Computed values

PET-MAD-S 1.6 (machine-learned potential) run on Si2GeC (P-4m2) finished: volume of the conventional unit cell (Z = 1) = 59.80 Å³, volume per atom = 14.95 Å³
SevenNet-l3i5 (machine-learned potential) run on HgSnSiO (R3m) finished: cell volume (hexagonal axes, Z = 3) = 286.4 Å³
SevenNet-0 (machine-learned potential) run on ZnHfO3 (R-3) finished: cell volume V (hexagonal axes) = 355.8 Å³, number of formula units Z = 6
MEAM (force field) run on fcc copper finished: cell volume V (4 atoms) = 47.17 Å³
LAK run on cubic LaAlO3 (Pm-3m) finished: unit-cell volume = 55.40 Å³, number of atoms in the cell = 5
DFT-PBEsol run on InSiCN (P3m1) finished: cell volume V = 50.12 Å³, number of atoms in the cell = 4
r²SCAN+rVV10 run on BiSiSe3 (R-3) finished: unit-cell volume (hexagonal axes, Z = 6) = 822.0 Å³
revPBE+D3 run on BiCdO2Cl (P2_1/m) finished: cell volume V = 189.2 Å³, number of atoms in the cell = 10
rev-vdW-DF2 run on Al2Te5 (C2/m) finished: unit-cell volume (14 atoms) = 449.7 Å³, volume per atom = 32.12 Å³
DFT-r2SCAN run on Na6H4ClF (C2/m) finished: unit cell volume (Z = 2) = 363.6 Å³
PET-OMat-S (machine-learned potential) run on RbBiS2 (R3m) finished: cell volume V (hexagonal axes, Z = 3) = 354.6 Å³, volume per atom = 29.55 Å³
HSEsol run on NaAlTe2 (P3_121) finished: volume of the unit cell (Z = 3) = 386.0 Å³
r²SCAN+U run on K2NiO2 (Immm) finished: unit-cell volume (10 atoms) = 145.9 Å³, volume per atom = 14.59 Å³
DFT-PBEsol run on KCl2 (I4/mmm) finished: unit cell volume (Z = 4) = 376.6 Å³
DFT-r2SCAN run on Zn4GeAs2S3 (I-4m2) finished: cell volume = 415.0 Å³, number of formula units Z = 2
DFT-PBEsol run on Sr2BiCl2 (I4/mmm) finished: unit cell volume = 312.3 Å³, number of atoms in the cell = 10
LAK run on SnSi2Ge3 (Cc) finished: conventional cell volume (Z = 4) = 590.3 Å³
DFT-PBE run on BaNiSTe (Pmm2) finished: volume of the conventional unit cell (8 atoms) = 211.3 Å³
DFT-r2SCAN run on KHCl2 (I4/mcm) finished: unit cell volume = 376.8 Å³, number of formula units Z = 4, volume per atom = 23.55 Å³
r²SCAN+D3(BJ) run on Kr (P63/mmc) finished: conventional cell volume = 92.63 Å³, number of atoms in the cell = 2
DFT-HSE06 run on CuAgZnSiTe4 (I-4) finished: unit cell volume (16 atoms) = 456.0 Å³
r²SCAN+rVV10 run on CrPoI (P21/m) finished: volume of the unit cell (Z = 2) = 184.3 Å³
DFT (LDA) run on Au5Ag (P-62m) finished: unit cell volume (6 atoms) = 100.5 Å³
r²SCAN+rVV10 run on Na2AuSb (Cmcm) finished: volume of the conventional unit cell (16 atoms) = 401.8 Å³